Simulation summary

Q: What does HSE06, on the structure from r2SCAN+rVV10, of the electrons alone, at long wavelengths give for orthorhombic CdSiAsP [No. 24]?
A: The birefringence Δn calculated with HSE06 is 0.041 and the refractive index from the HSE06 hybrid functional is 3.115.